1. Al8C3N4 [R-3m]: r²SCAN with spin–orbit coupling (remark: The undoped crystal's own electrons and holes change the coefficient by 10 μV/K or more up to 10²¹ per cm³ at 300 K, up to 10²¹ at 600 K and up to 10²¹ at 900 K, and the second set's often at heavier doping and lower temperature too. Those values, of which some even have their sign reversed, hang on the overlap, and on giving electrons and holes the same relaxation time. r2SCAN can close a real gap. HSE06 gives these bands no gap) undoped thermopower S at 300 K with relaxation time inversely proportional to the DOS 0 μV/K, undoped thermopower S at 600 K with relaxation time inversely proportional to the DOS -12 μV/K, undoped thermopower S at 900 K with relaxation time inversely proportional to the DOS -34 μV/K
2. Li3SmBi2 [P-3m1]: r²SCAN with spin–orbit coupling (remark: The undoped crystal's own electrons and holes change the coefficient by 10 μV/K or more up to 10²⁰ per cm³ at 300 K, up to 10²⁰ at 600 K and up to 10²⁰ at 900 K, and the second set's often at heavier doping and lower temperature too. Those values, of which some even have their sign reversed, hang on the overlap, and on giving electrons and holes the same relaxation time. r2SCAN can close a real gap. In the DFT code and without spin-orbit coupling, HSE06 gives these bands no gap) undoped thermopower S at 300 K with relaxation time inversely proportional to the DOS 23 μV/K, undoped thermopower S at 600 K with relaxation time inversely proportional to the DOS 49 μV/K, undoped thermopower S at 900 K with relaxation time inversely proportional to the DOS 56 μV/K
3. NbSiSb [P4/nmm]: HSE06 with spin–orbit coupling undoped thermopower S at 300 K with relaxation time inversely proportional to the DOS -12 μV/K, undoped thermopower S at 600 K with relaxation time inversely proportional to the DOS -17 μV/K, undoped thermopower S at 900 K with relaxation time inversely proportional to the DOS -17 μV/K
4. HfPtSi [Pnma]: r²SCAN with spin–orbit coupling (remark: The undoped crystal's own electrons and holes change the coefficient by 10 μV/K or more up to 10²⁰ per cm³ at 300 K, up to 10²¹ at 600 K and up to 10²¹ at 900 K, and the second set's often at heavier doping and lower temperature too. Those values, of which some even have their sign reversed, hang on the overlap, and on giving electrons and holes the same relaxation time. HSE06 gives these bands no gap) undoped thermopower S at 300 K with relaxation time inversely proportional to the DOS -34 μV/K, undoped thermopower S at 600 K with relaxation time inversely proportional to the DOS -46 μV/K, undoped thermopower S at 900 K with relaxation time inversely proportional to the DOS -45 μV/K